Formula  Space group  Theory  Bulk modulus B [GPa]  lab value
KCrV2O7  P2/c  r2SCAN+U  72  -
Mg4AuCu  I422  PET-MAD-S 1.6 (machine-learned potential)  59  -
Ba3NiO4  R-3c, rhombohedral  r2SCAN  79  -
YGe  Pnma, orthorhombic  r2SCAN  86  -
Hf3SiC  Cmcm, orthorhombic  r2SCAN  172  -
AcCuOS  P4/nmm, tetragonal  r2SCAN  85  -
Zr3ScCd4  I4mm  HSE06  79  -
LaCN2I  P21/m, monoclinic  PET-OMAD-S (machine-learned potential)  56  -
HfMgTi2As2  I4mm, tetragonal  r2SCAN  114  -
Ti2Rh4Ni2B  I4/mmm  PET-OMat-S (machine-learned potential)  213  -
Fe5Ge2  R-3m  r2SCAN+rVV10  157  -
Cu2ZrTeSeS  C2/m, monoclinic  r2SCAN  41  -
Mg2PtPd  P4/mmm, tetragonal  HSE06  116  -
Zr2Pt2GaAs  I-42d, tetragonal  PET-OMat-S (machine-learned potential)  140  -
Mg5Te4S  I-4m2  r2SCAN+rVV10  42  -
CaLaRh2Al  Imm2, orthorhombic  r2SCAN  83  -
TiSi8N12  Pm, monoclinic  r2SCAN  236  -
KTlO2  P63/mmc, hexagonal  r2SCAN  85  -
tungstenite (tungsten disulphide)  P63/mmc, hexagonal  r2SCAN+rVV10  58  bulk modulus 61 GPa
Sm4N2S3  C2/m, monoclinic  r2SCAN  79  -
LiNi4H5  I4/m, tetragonal  r2SCAN  161  -
SrSn5Se6  C2/m, monoclinic  r2SCAN+rVV10  51  -
Y3CoO6  Cmc21, orthorhombic  r2SCAN+U  142  -
Sr2MgAg3  Cm, monoclinic  r2SCAN  39  -